Calculated properties

crystal & symmetry & system & theory & remark & result \\
\hline
monoclinic Ti$_2$S$_3$Se & Cm, #8 & ultrathin sheet, 2 ML & PBE+D3(BJ) & - & cleaving energy 0.5 J m-2 \\
BaUSb3 & I4/mmm & - & PBE & - & volumetric mass density 7.05 g/cc; signed distance to the hull of all other phases (positive above) 235 meV atom⁻¹; atomization energy per atom 3.59 eV/atom; DOS at E$_F$ 1.63 per eV per atom \\
aluminum-doped 4H-SiC with a doping concentration of 10^18.8 cm⁻³, grown at 1900 °C, an anion share of 0.9 and a hydrogen pressure of 10^−1 bar & - & - & VASP (PBEsol with hybrid band edges) & hydrogen from H2 or its compound with the anion, whichever gives it the lower chemical potential & log₁₀(p/cm⁻³) 16.47; log10 of the compensating charge density in cm⁻³ 15.05; log10 of the solid solubility limit in atoms/cm³ 19.95; dopant supersaturation -0.862 eV \\
orthorhombic Mo$_2$ScB$_4$ & Immm, #71 & - & r2SCAN & - & volumetric mass density 6.65 g/cc; atomization energy per atom 6.43 eV/atom; DOS at E$_F$ 0.21 per eV per atom \\